Li2SrTa2O7 (space group Cmcm) by r2SCAN → mh* along c 2.6 m0, hole effective mass along a 3.9 m0, hole effective mass along the b axis 4.6 m0
ScBa2HO3 (space group I4mm) by r2SCAN → cv at 298 K 0.376 J g⁻¹ K⁻¹
AgPdRh2Ba6 (space group R3) by r2SCAN (remark: metallic, and in good metals electrons carry most of the heat) → ratio of bulk modulus to shear modulus 2.90, P-wave velocity VP 2.57 km s⁻¹, shear wave velocity 1.25 km s⁻¹, average sound velocity 1.41 km s⁻¹, ΘD 123 K, κph,min 0.24 W/m-K
CuZrHf (space group C2/m) by r2SCAN → modulus of rigidity 49 GPa, elastic modulus 129 GPa
rutile GeO2 (space group P42/mnm), vacancy of Ge next to a vacancy of O by PBE0 (remark: the host may rearrange around v_Ge–v_O(+1); v_Ge–v_O can rearrange into a lower defect; the host may rearrange around v_Ge(-1); v_Ge can rearrange into a lower defect) → binding energy Eb ((V_Ge-V_O) (q = +1) from V_Ge (q = -1) + V_O (q = +2), energy released on pairing) 3.04 eV
W2MoCo3 (space group Pmm2), at 6 GPa by PBEsol+DMFT → maximum long-time d-shell magnetic moment in the paramagnetic phase 0.324 Bohr magnetons, largest unscreened (instantaneous) d-shell local moment 1.746 Bohr magnetons, quasiparticle mass enhancement 1/Z 1.411
C15H5BBr6F2N2 (space group C2/c) by r²SCAN+rVV10 → average QTAIM charge of C 0.12 e, average QTAIM charge of H 0.06 e, average QTAIM charge of B 2.44 e, average QTAIM charge of N -1.49 e, average QTAIM charge of Br 0.02 e, average QTAIM charge of F -0.86 e
Mg2Ni3Cu (space group R-3m) by r2SCAN → Im ε_inter at ħω = 0.5 eV 74, Im ε_inter at ħω = 0.75 eV 45, Im ε_inter at ħω = 1 eV 32, Im ε_inter at ħω = 1.25 eV 28, Im ε_inter at ħω = 1.5 eV 23, Im ε_inter at ħω = 2 eV 16
Rb3AsSe4 (space group Pnma), at 300 K by r²SCAN+rVV10 → 100 × F_cubic/F_harmonic at classical thermal displacements 23, four-phonon percentage of the total scattering rate of heat-carrying phonons 13, percentage of κ_lat carried by phonon coherences 39
MgSe2O5 (space group Pbcn), electrons by HSE06 + SOC → 900 K Seebeck coefficient when doped to 1e+18 carriers per cubic centimeter -663 μV/K, 900 K Seebeck coefficient when doped to 1e+19 carriers per cubic centimeter -465 μV/K, 900 K Seebeck coefficient when doped to 1e+20 carriers per cubic centimeter -270 μV/K, 900 K Seebeck coefficient when doped to 1e+21 carriers per cubic centimeter -102 μV/K
Li5NiSi2O8 (space group C2) by r²SCAN+U → effective density of states in the valence band at room temperature 7.2e+20 cm^-3, energy separation to the next valence band of the same spin 0.03 eV, ΔE to VB top of opposite spin 0.04 eV
CeIn2GaBr6 (space group P21/c) by r²SCAN+U → main component Vzz of the EFG tensor at In 1.92 ×10²¹ V/m², indium electric field gradient (EFG) asymmetry parameter 0.04, absolute value of the nuclear quadrupole coupling constant of indium 35.9 MHz, maximum indium nuclear quadrupole resonance (NQR) frequency 5.99 MHz, main component Vzz of the EFG tensor at Ga 0.85 ×10²¹ V/m², gallium electric field gradient (EFG) asymmetry parameter 0.39